According to PBEsol, wurtzite-derived Mg₂PN₃ (temperature: 300) has a lattice thermal conductivity along c at 300 K by the Boltzmann equation in PBEsol of 29.59 W/(m K).